First-principles data

At the HSE06 + SOC level, electrons in LuBiO2 (R-3m) shows a Seebeck coefficient at 600 K (doping 1e+18 per cm³) of -1 μV/K, a Seebeck coefficient at 600 K (doping 1e+19 per cm³) of -1 μV/K, a Seebeck coefficient at 600 K (doping 1e+20 per cm³) of -1 μV/K and a Seebeck coefficient at 600 K (doping 1e+21 per cm³) of -1 μV/K. According to r2SCAN + SOC, n-type conduction in PbO2 (lead dioxide) (No. 12) (remark: The undoped crystal's own electrons and holes change the coefficient by 10 μV/K or more up to 10¹⁸ per cm³ at 300 K, up to 10¹⁹ at 600 K and up to 10¹⁹ at 900 K, and the second set's often at heavier doping and lower temperature too. Those values hang on the gap, and on giving electrons and holes the same relaxation time. r2SCAN usually makes a gap too narrow. HSE06 gives these bands a gap of 0.77 eV) has a Seebeck coefficient at 600 K (doping 1e+18 per cm³) of -111 μV/K, a Seebeck coefficient at 600 K (doping 1e+19 per cm³) of -114 μV/K and a Seebeck coefficient at 600 K (doping 1e+20 per cm³) of -64 μV/K. According to r2SCAN + SOC, holes in YIrGe2 (Immm) (remark: The undoped crystal's own electrons and holes change the coefficient by 10 μV/K or more up to 10²¹ per cm³ at 300 K, up to 10²¹ at 600 K and up to 10²¹ at 900 K, and the second set's often at heavier doping and lower temperature too. Those values, of which some even have their sign reversed, hang on the overlap, and on giving electrons and holes the same relaxation time. HSE06 gives these bands no gap) has a Seebeck coefficient at 600 K (doping 1e+18 per cm³) of -10 μV/K, a Seebeck coefficient at 600 K (doping 1e+19 per cm³) of -10 μV/K, a Seebeck coefficient at 600 K (doping 1e+20 per cm³) of -10 μV/K and a Seebeck coefficient at 600 K (doping 1e+21 per cm³) of -11 μV/K. According to HSE06 + SOC, mobile holes (h⁺) in Ca2PtSnO6 (No. 14) has a Seebeck coefficient at 600 K (doping 1e+18 per cm³) of 685 μV/K, a Seebeck coefficient at 600 K (doping 1e+19 per cm³) of 487 μV/K, a Seebeck coefficient at 600 K (doping 1e+20 per cm³) of 294 μV/K and a Seebeck coefficient at 600 K (doping 1e+21 per cm³) of 125 μV/K.